First-principles data

PaPuGa6 in P-6m2 by r2SCAN meta-GGA → magnetic moment 4.59 μB/formula unit